{"compound": "elpasolite-type Cs2KAgF6", "method": "DFT-r2SCAN", "remark": "without LO-TO splitting", "top optical phonon [cm-1]": 460}
{"compound": "4H-ZnS", "space_group": "P6_3mc", "system": "sulfur-site vacancy, 2b position, (x, y, z) = (1/3, 2/3, 0.44), growth chemical potentials giving the defect its lowest E_form", "method": "r²SCAN with HSE06 band edges", "formation energy with Fermi level in mid gap [eV]": 2.07}
{"compound": "TaNiSi", "space_group": "F-43m", "method": "DFT-r2SCAN", "shear modulus [GPa]": 81, "Young's modulus [GPa]": 215}
{"compound": "triclinic TlWH2Cl8", "space_group": "P-1", "method": "r²SCAN+U+rVV10", "electron mass (at 8° from [01−1]) [m_e]": 1.1, "electron mass (at 9° from [011]) [m_e]": 2.0, "electron mass (at 6° from the normal to the bc plane) [m_e]": 13}
{"compound": "Te0.65Ge0.35 glass", "method": "DFT-r2SCAN", "remark": "a learned potential made the glass", "static dielectric constant": 28.086}
{"compound": "YMg2Cr3S8", "space_group": "R-3m", "system": "at 600 K", "method": "DFT-r2SCAN", "median free path (heat carriers) [nm]": 48, "median speed (heat carriers) [km/s]": 2.8, "median lifetime (heat carriers) [ps]": 15}
{"compound": "tetragonal Ag2BeGeS4", "space_group": "I-4", "system": "erbium atom occupying a silver lattice site, crystallographic site 2c, frac. coords. [0, 0.5, 0.25]", "method": "r²SCAN with HSE06 band edges", "remark": "further charges may be stable", "zero phonon line (hole capture at charge 0) [eV]": 1.51, "relaxation energy (hole capture at charge 0) [eV]": 0.52, "mean phonon energy (hole capture at charge 0) [meV]": 29, "classical barrier to nonradiative capture (hole capture at charge 0) [eV]": 0.47, "emission peak if radiative (hole capture at charge 0) [eV]": 0.99, "emission width at 300 K (hole capture at charge 0) [eV]": 0.40}
{"compound": "orthorhombic MgCdSTe", "space_group": "Pmc2_1", "method": "DFT-HSE06", "lattice constant a [Å]": 4.371, "lattice constant b [Å]": 7.488, "lattice constant c [Å]": 7.062, "density [g/cm³]": 4.258, "mean distance to the nearest neighbour [Å]": 2.568, "mean distance from Cd to its 4 nearest neighbours [Å]": 2.714}